DFT results

| compound | symmetry | method | result |
|---|---|---|---|
| tetragonal CaPdAuGa2 | I-4m2 | PBEsol+DMFT | electronic specific heat coefficient 4.870 mJ/(mol K²) |
| monoclinic La2Y3Pd2 | C2/m | DFT (r2SCAN) | energy above hull (E_hull) 17 meV/atom; cohesive energy E_c 4.58 eV/atom; N(E_F) 0.89 per eV per atom; band value of the electronic specific heat coefficient 14.63 mJ/(mol K²); mass per unit volume 6.28 g cm⁻³ |